crystal; symmetry; method; result
HfNb(PO4)3; R3c; r2SCAN meta-GGA; "C11 217 GPa; C12 110 GPa; C13 85.9 GPa; C33 77.3 GPa; C44 57.1 GPa; C14 -14.5 GPa"
Sr3SiO; Imma, #74; r²SCAN+rVV10 and r²SCAN; effective longitudinal optical phonon frequency 32 meV
CoInTeO6; P312, #149; r²SCAN+U and r²SCAN; "frequency of the strongest Raman-active phonon 734 cm^-1; area % of the strongest Raman peak 51; scattering efficiency of the strongest Raman-active phonon 380 ×10⁻⁹ per cm per sr; Raman efficiency (total) 750 ×10⁻⁹ per cm per sr; average electronic contribution to the dielectric constant 4.72"
CsYVCl6; P312, #149; r²SCAN+U+rVV10; basal-plane hole effective mass 46 m0